Computed values

Compound  Symmetry  Functional  Result
Ag4ScSr2YZn2  C222, orthorhombic  AM05  volume of the conventional unit cell 477.6 Å³; number of atoms in the cell 20; volume per atom 23.88 Å³
S3Se2Zn5  I-4m2, tetragonal  PBEsol  volume of the conventional unit cell (20 atoms) 408.4 Å³
F6K3Mo  Fm-3m, cubic  r2SCAN  volume of the conventional unit cell (40 atoms) 729.2 Å³
O3SbTl  R-3, rhombohedral  r2SCAN  volume of the conventional unit cell (hexagonal axes, 30 atoms) 548.7 Å³
D019 Fe3Sn  P6_3/mmc, hexagonal  r2SCAN+rVV10  volume of the conventional unit cell 111.8 Å³; number of formula units Z 2
AlBi3In2  Cm, monoclinic  PET-OMAD-S (machine-learned potential)  volume of the conventional unit cell 334.2 Å³; number of formula units Z 2
AsLa2Sb  R-3m, rhombohedral  LDA  volume of the conventional unit cell (hexagonal axes, 12 atoms) 363.1 Å³
Cu2O  Cmcm, orthorhombic  r2SCAN  volume of the conventional unit cell 156.8 Å³; number of formula units Z 4; volume per atom 13.07 Å³